## hexagonal BaPd6In4 (P-6m2, no. 187)
r2SCAN meta-GGA results
ε_2^inter(0.5 eV): 82
ε_2^inter(0.75 eV): 54
ε_2^inter(1 eV): 45
ε_2^inter(1.25 eV): 31
ε_2^inter(1.5 eV): 20
ε_2^inter(2 eV): 15

## tetragonal LaSc2Co (P4/mmm, no. 123)
r2SCAN meta-GGA results
average atomic basin volume of lanthanum from Bader analysis: 35.2 Å3
average atomic basin volume of scandium from Bader analysis: 15.0 Å3
average atomic basin volume of cobalt from Bader analysis: 27.0 Å3

## tetragonal Cs2TcIBr5 (I4mm, no. 107)
r2SCAN+rVV10 results
energy above the ground-state hull: 6 meV per atom
cohesive energy per atom: 3.20 eV per atom
ρ: 4.71 g/cm^3
ΔH_f (incl. SOC): -1.295 eV per atom

## hexagonal Li2ZnSi (P63/mmc, no. 194)
r2SCAN meta-GGA results
silicon electric field gradient (EFG) asymmetry parameter: 0.00